Simulation summary

PdCs2H4 [P4_2/mnm], +1.2% uniaxial strain along [001] by HSE06+BSE -> lowest bright exciton energy 3.057 eV
Au3LaSi2 [C2/m] by r²SCAN (remark: metallic, and in good metals electrons carry most of the heat) -> B/G 3.22, longitudinal speed of sound 3.52 km s⁻¹, transverse sound velocity 1.65 km s⁻¹, vm 1.86 km s⁻¹, Debye temperature θD 205 K, minimum lattice contribution to the thermal conductivity 0.52 W m-1 K-1